Simulation summary

According to r2SCAN+rVV10, Cs5As2Br12 (R-3m) has a barycentre of the filled part of the Br 4p band referenced to the Fermi energy of -1.69 eV.

At the r2SCAN+U level, a neutral missing strontium atom (Va_Sr) in alpha-Sr2VO4 (Sr-rich limit) shows a change in total magnetic moment of 2 μ_B.

According to the study of a defect (r2SCAN+rVV10, against HSE06's band edges), the chlorine interstitial (Cl_i) in AuO (C2/m) has a defect formation energy E_f (E_F at midgap, most favorable chemical potentials) of 2.52 eV and a formation energy of the interstitial with the Fermi level at midgap, referenced to the pure element of 1.32 eV.

According to HSE06, KMn(PO4)2 (P-1) has a computed band gap E_g of 1.03 eV.

According to HSE06 + spin-orbit coupling, Ag2As3 (C2/m) has an intrinsic conductivity per unit relaxation time (σ/τ) along the best-conducting principal axis at T = 600 K of 0.017 ×10¹⁸ per Ω m s, an intrinsic conductivity per unit relaxation time (σ/τ) along the best-conducting principal axis at T = 900 K of 0.35 ×10¹⁸ per Ω m s, an electrical conductivity divided by relaxation time (undoped, second-best conducting axis, 600 K) of 0.0097 ×10¹⁸ per Ω m s, an electrical conductivity divided by relaxation time (undoped, second-best conducting axis, 900 K) of 0.18 ×10¹⁸ per Ω m s, a σ_3/τ (undoped, 600 K) of 0.0044 ×10¹⁸ per Ω m s and a σ_3/τ (undoped, 900 K) of 0.097 ×10¹⁸ per Ω m s.

At the r2SCAN+U+rVV10 level, NaScVBr6 (P-31c) shows a magnetic polarization J of 0.14 T.

At the AM05 level, ZrMn2Pd9 (P4/mmm) shows a magnetic moment per atom of 0.70 μB per atom.

At the r2SCAN level, Ba2PdZrO6 (Fm-3m) shows an rms atomic displacement of barium per Cartesian direction at 298 K of 0.073 Å, an rms atomic displacement of palladium per Cartesian direction at 298 K of 0.046 Å, an rms atomic displacement of zirconium per Cartesian direction at 298 K of 0.055 Å and an rms atomic displacement of oxygen per Cartesian direction at 298 K of 0.081 Å.

According to r2SCAN, HfAg2 (I4/mmm) has an interband ε_2 at 0.5 eV of 15, an interband ε_2 at 0.75 eV of 23, an interband ε_2 at 1 eV of 28, an interband ε_2 at 1.25 eV of 22, an interband ε_2 at 1.5 eV of 20 and an interband ε_2 at 2 eV of 23.

At the r2SCAN+rVV10 with HSE06 band edges level, fluorine substituting for oxygen (F_O) in TeSe3O (P1) (Wyckoff site 1a, (x, y, z) = (0.77, 0.61, 0.89), atomic chemical potentials minimizing the defect formation energy) (remark: further charges may be stable) shows an E_f(q = -1, E_F = E_VBM) of 1.31 eV.

At the r2SCAN+rVV10 level, BaLaCuSe3 (Pnma) shows a main component V_zz of the EFG tensor at Ba of 2.05 ×10²¹ V/m², an EFG asymmetry parameter η at the Ba site of 0.84, a magnitude of the Ba quadrupole coupling constant of 11.7 MHz, a highest-frequency Ba NQR line of 6.52 MHz, a main component V_zz of the EFG tensor at La of 3.58 ×10²¹ V/m² and an EFG asymmetry parameter η at the La site of 0.26.

According to r2SCAN, Zr6AlGe (C2) has an E_f of -0.40 eV atom⁻¹.

At the r2SCAN level, the (20-1) facet of Ca2AuSi2 (C2/m) (terminated by Si over Ca) shows a displacement of surface silicon atoms away from the middle of the slab of -0.49 Å.

At the HSE06+D3(BJ) level, C10H24P2O4 (C2/m) shows a computed minimum vertical band gap of 5.114 eV and a hole effective mass (harmonic mean over directions) of 2.601 m_e.

At the G0W0+BSE level, PdCdF6 (R-3) shows an E_X (lowest bright state) of 3.952 eV.

At the r2SCAN+rVV10 level, CsTmMnTe3 (Cmcm) shows a magnitude of the Mn spin magnetic moment with spin-orbit coupling, excluding 4f moments of 4.25 μ_B.

According to r2SCAN, SrCaTi2O6 (Pmc21) (at 300 K) has a heat-carrier mean free path (median) of 2.7 nm, a median group velocity v_g of the heat carriers of 3.2 km/s and a median heat-carrier lifetime of 1.4 ps.

At the r2SCAN level, AgZnAl2 (R-3m) shows an RMS Fermi speed of 1.15 ×10⁶ m/s, a logarithmic moment ω_ln of the Eliashberg function of 16 meV, a coupling-weighted RMS phonon energy of 22 meV, a product λ⟨ω²⟩ of electron-phonon coupling strength and mean-square phonon energy of 190 meV², a λ-weighted median phonon energy of 17 meV and a maximum phonon energy of 37 meV.

According to r2SCAN+rVV10, SnTe5 (C2/m) has a main component V_zz of the EFG tensor at Sn of 0.89 ×10²¹ V/m² and an EFG asymmetry parameter η at the Sn site of 0.21.

At the r2SCAN level, TaCuSn2 (P4/nmm) shows a volume-normalized absorption cross section of a small nanosphere in water (400–700 nm) of 9.6 μm²/μm³ and a volume-normalized absorption cross section of a small nanosphere in water (700–1350 nm) of 2.8 μm²/μm³.

At the PBEsol level, La2Ni2O5 (C2/c) shows a magnetic moment per atom of 0.14 μB per atom.

According to OFR2, Au5Sn (R32) has a density of states within about 0.2 eV of the Fermi energy of 0.282 states/eV per atom.

At the r2SCAN level, CuTh2(PO4)3 (C2/c) shows an rms atomic displacement of copper per Cartesian direction at 298 K of 0.136 Å, an rms atomic displacement of thorium per Cartesian direction at 298 K of 0.070 Å, an rms atomic displacement of phosphorus per Cartesian direction at 298 K of 0.075 Å and an rms atomic displacement of oxygen per Cartesian direction at 298 K of 0.110 Å.

At the r2SCAN+rVV10 with HSE06 band edges level, a tin-on-magnesium antisite (Sn_Mg) in chalcopyrite MgSnAs2 shows an unpaired electron number in the q = +2 state of 0.00, an unpaired electron number in the q = +1 state of 1 and an unpaired electron number in the q = 0 state of 0.00.